First-principles data

Formula; Space group; Functional; Remark; Result
FeCo3; I4/mmm; PET-OMat-S (machine-learned potential); -; unit cell volume (Z = 4) 177.1 Å³
Ni₄HgSb; C2/m, #12; DFT-PBEsol; -; "cell volume 161.0 Å³; number of formula units Z 2"
cubic ReO₃; -; PET-OMat-S (machine-learned potential); -; "volume of the unit cell 54.46 Å³; number of formula units Z 1; volume per atom 13.62 Å³"
NbPd2Sn; Fm-3m; vdW-DF3-opt2; -; "conventional cell volume 272.9 Å³; number of formula units Z 4; volume per atom 17.06 Å³"
MgPb₃SnTe₅; R3m, #160; mBEEF; -; "volume of the unit cell (hexagonal axes, Z = 3) 963.5 Å³; volume per atom 32.12 Å³"
Ge2Bi2Te5; Cm; DFT (LDA); -; "cell volume (18 atoms) 558.8 Å³; volume per atom 31.04 Å³"
La₃Te₄; I4̄3d, #220; r²SCAN+rVV10; -; "cell volume 900.5 Å³; number of formula units Z 4"
SnGeMo₂O₈; Imm2, #44; MACE-MPA-0 (machine-learned potential); not the ground state; unit-cell volume (24 atoms) 282.3 Å³
Ga₂AsSb; P4/nmm, #129; rMS-RPBEl; -; "volume of the conventional unit cell 170.3 Å³; number of formula units Z 2"
CuPt-ordered InGaP₂; R3m, #160; DFT-r2SCAN; -; "cell volume V (hexagonal axes) 275.8 Å³; number of atoms in the cell 12"
PdNiGeSi; Pmm2, #25; SevenNet-0 (machine-learned potential); -; "unit-cell volume 55.55 Å³; number of atoms in the cell 4; volume per atom 13.89 Å³"
RuNi₂Cu; P6̄m2, #187; SevenNet-l3i5 (machine-learned potential); -; conventional cell volume (Z = 1) 47.87 Å³
WMoO₆; P4/mmm, #123; DFT-PBE; -; "cell volume 111.4 Å³; number of formula units Z 1"
ZrTaSiGe; Pmmm, #47; PET-OMAD-S (machine-learned potential); -; "cell volume V 68.15 Å³; number of formula units Z 1; volume per atom 17.04 Å³"
RbKWS₄; P2₁/m, #11; r²SCAN+rVV10; -; conventional cell volume (14 atoms) 401.8 Å³
Ag₄Hg₂Si₂Te₅Se₃; P1, #1; DFT (LDA); -; "cell volume V 444.0 Å³; number of formula units Z 1"
Pt2SeSO8; Amm2; PBE0-1/3; -; "unit cell volume (Z = 2) 278.2 Å³; volume per atom 11.59 Å³"
Zn₃S₂Te; P6₃mc, #186; DFT-PBEsol; -; unit cell volume (Z = 2) 263.4 Å³
Pb₂Mg₃S₄Se; R3m, #160; DFT-PBEsol; -; "unit-cell volume (hexagonal axes) 817.2 Å³; number of atoms in the cell 30"
Rh₂AgSn₂; P4/mbm, #127; DFT-r2SCAN; -; "volume of the conventional unit cell 176.5 Å³; number of formula units Z 2; volume per atom 17.65 Å³"
KLaTiNbO₆; F4̄3m, #216; DFT-r2SCAN; -; unit cell volume (40 atoms) 498.4 Å³
ScIn₃N₄; Pm3̄m, #221; PET-OMat-S (machine-learned potential); -; "unit cell volume 101.6 Å³; number of atoms in the cell 8"
LiTaAl₂; P4/mmm, #123; DFT-r2SCAN; -; "volume of the conventional unit cell 61.20 Å³; number of atoms in the cell 4; volume per atom 15.30 Å³"
CdGaBiSe; R3m; DFT-PBEsol; -; "unit cell volume (hexagonal axes, Z = 3) 358.9 Å³; volume per atom 29.91 Å³"
CuIn₂AsTe₂; I4̄m2, #119; PET-OMat-S (machine-learned potential); -; "unit-cell volume 367.7 Å³; number of formula units Z 2"
Mn₅ZnGa₂; I4/mmm, #139; MACE-MPA-0 (machine-learned potential); -; "cell volume 211.1 Å³; number of formula units Z 2"
YSc₂InGa₂N₆; Cm, #8; DFT-r2SCAN; -; unit cell volume (24 atoms) 278.3 Å³
Hf₄Mo₂CN₅; P3̄m1, #164; DFT-r2SCAN; -; "unit-cell volume 133.7 Å³; number of formula units Z 1"
calcite-type VBO3; R-3c; r²SCAN+U; -; "unit cell volume (hexagonal axes) 270.0 Å³; number of atoms in the cell 30"
Ba₄Ni₃O₉; P321, #150; r²SCAN+U; -; "volume of the unit cell 681.6 Å³; number of atoms in the cell 48"
Ge₅Si₇; Pmm2, #25; GFN1-xTB (tight binding); -; volume of the conventional unit cell (Z = 1) 275.3 Å³
auricupride (AuCu₃); -; DFT-PBEsol; -; unit cell volume (Z = 1) 51.15 Å³